Calculations on hcp Sc in P63/mmc with DFT (PBEsol) yield a basal-plane ρλ of 13.60 10⁻¹⁶ Ω m² and a ρ0 × λ (∥ c) of 5.059 10⁻¹⁶ Ω m².
With DFT (r2SCAN), we obtain for alpha-Ti in P63/mmc (+3% biaxial strain in the (0001) plane, other dimensions held) a basal-plane ρλ of 12.55 10⁻¹⁶ Ω m², a ρ0 × λ (∥ c) of 11.34 10⁻¹⁶ Ω m², a strain energy of 25.59 meV per atom and an average in-plane stress (tensile positive) of 7.375 GPa.
With DFT (r2SCAN), we obtain for hexagonal ZrWSi2 in P-6m2 a basal-plane ρλ of 9.966 10⁻¹⁶ Ω m² and a ρ0 × λ (∥ c) of 12.17 10⁻¹⁶ Ω m².
With DFT (PBEsol), we obtain for AgSn3 in I4/mmm a basal-plane ρλ of 9.460 10⁻¹⁶ Ω m² and a ρ0 × λ (∥ c) of 9.359 10⁻¹⁶ Ω m².
With DFT (r2SCAN), we obtain for hexagonal WVN2 in P-6m2 a basal-plane ρλ of 8.345 10⁻¹⁶ Ω m² and a ρ0 × λ (∥ c) of 7.128 10⁻¹⁶ Ω m².
With RPBE, we obtain for rock-salt lanthanum monosulfide (biaxially strained by +3% in the (001) plane) a basal-plane ρλ of 12.79 10⁻¹⁶ Ω m², a ρ0 × λ (∥ c) of 11.02 10⁻¹⁶ Ω m², a strain energy of 25.70 meV per atom and an average in-plane stress (tensile positive) of 4.784 GPa.
With DFT (PBEsol), we obtain for B2 RuAl in Pm-3m (-2.25% biaxial strain in the (111) plane) a basal-plane ρλ of 5.347 10⁻¹⁶ Ω m², a ρ0 × λ (∥ c) of 5.558 10⁻¹⁶ Ω m², a strain energy of 19.29 meV per atom and an average in-plane stress (tensile positive) of -10.76 GPa.
Calculations on α-calcium ((001)-plane biaxial strain: -4.5%, cell clamped out of plane) with PBE+D3(BJ) yield a basal-plane ρλ of 13.10 10⁻¹⁶ Ω m², a ρ0 × λ (∥ c) of 14.18 10⁻¹⁶ Ω m², a strain energy of 21.95 meV per atom and an average in-plane stress (tensile positive) of -2.057 GPa.
Calculations on rock-salt scandium monosulfide (uniaxial [001] strain of +1.6%) with DFT (r2SCAN) yield a basal-plane ρλ of 8.517 10⁻¹⁶ Ω m², a ρ0 × λ (∥ c) of 8.935 10⁻¹⁶ Ω m², a strain energy of 3.150 meV per atom and a uniaxial stress (tension positive) of 3.494 GPa.
Calculations on LaCu2 in P6/mmm with DFT (r2SCAN) yield a basal-plane ρλ of 9.968 10⁻¹⁶ Ω m² and a ρ0 × λ (∥ c) of 15.71 10⁻¹⁶ Ω m².
Calculations on AgAl in P3m1 with DFT (PBEsol) yield a basal-plane ρλ of 11.03 10⁻¹⁶ Ω m² and a ρ0 × λ (∥ c) of 12.45 10⁻¹⁶ Ω m².
Calculations on Pd in Fm-3m (-3% biaxial strain in the (001) plane, other dimensions held) with DFT (PBE) yield a basal-plane ρλ of 3.988 10⁻¹⁶ Ω m², a ρ0 × λ (∥ c) of 4.014 10⁻¹⁶ Ω m², a strain energy of 33.96 meV per atom and an average in-plane stress (tensile positive) of -12.87 GPa.